Simulation summary

crystal	symmetry	theory	reflectance dip wavelength [nm]	dip reflectance [%]
tetragonal La2Ni4Sn3Sb	P-4m2	r²SCAN	440	37
orthorhombic Zr3Rh5	Cmmm	r²SCAN	490	49
orthorhombic YCu2Al5	Immm	r²SCAN	650	59
CaYPd6	P-6m2	r²SCAN	650	44
Heusler MgNi2In	-	r²SCAN	490	30
cubic YScAgGa	F-43m	r²SCAN	400	41
cubic Zr3Al3C	Fd-3m	r²SCAN	670	44
cubic PdAsSe	P213	r²SCAN	580	43